{"formula": "Ba2Cu2SeSF2", "sg": "P4mm, no. 99", "xc": "r2SCAN meta-GGA", "remark": "signs depend on the cell's orientation", "r51 [pm/V]": 0.90, "r13 [pm/V]": -0.46, "r33 [pm/V]": 0.21}
{"formula": "La2Pt4AgP3", "sg": "P-4m2, no. 115", "xc": "r2SCAN meta-GGA", "mean atomic volume [Å^3/atom]": 18.7}
{"formula": "MnSc3O7", "sg": "P21", "xc": "r2SCAN+U", "E_hull [meV per atom]": 97, "ρ [g/cc]": 4.27}
{"formula": "Sn3O5Te", "sg": "P-1, no. 2", "xc": "r2SCAN+rVV10", "net magnetic moment μ [μ_B/atom]": 0.00}
{"formula": "NaMg3Si4O11F", "sg": "C2", "xc": "r2SCAN meta-GGA", "mean atomic volume [Å^3/atom]": 11.2}
{"formula": "ScRh2Sb2", "sg": "Pmmn", "xc": "r2SCAN meta-GGA", "g(E_F) [per eV per atom]": 0.50}
{"formula": "antiperovskite Y3SnC", "xc": "HISS", "mean atomic volume [Å^3/atom]": 23.2}
{"formula": "AcZnAsO", "sg": "P4/nmm, no. 129", "xc": "r2SCAN meta-GGA", "V_zz(As) [×10²¹ V/m²]": -2.09, "quadrupole asymmetry parameter for arsenic": 0.00, "absolute value of the nuclear quadrupole coupling constant of arsenic [MHz]": 15.7, "highest nuclear quadrupole resonance frequency of arsenic [MHz]": 7.84, "V_zz(O) [×10²¹ V/m²]": 0.69, "quadrupole asymmetry parameter for oxygen": 0.00}
{"formula": "Sr2EuReO6", "sg": "P2_1/c, no. 14", "xc": "r2SCAN meta-GGA", "mean atomic volume [Å^3/atom]": 14.3}
{"formula": "Ba2Au12Al7", "sg": "P-6, no. 174", "xc": "r2SCAN meta-GGA", "average QTAIM atomic volume of Ba [Å³]": 23.9, "average QTAIM atomic volume of Au [Å³]": 25.1, "average QTAIM atomic volume of Al [Å³]": 8.2}
{"formula": "Be2B2O5", "sg": "Cm, no. 8", "xc": "r2SCAN meta-GGA", "modulus of rigidity (G) [GPa]": 145, "elastic modulus (E) [GPa]": 348}
{"formula": "Mn3Pd7(310) slab", "sg": "C2/m, no. 12", "xc": "r2SCAN meta-GGA", "vacuum work function [eV]": 4.45}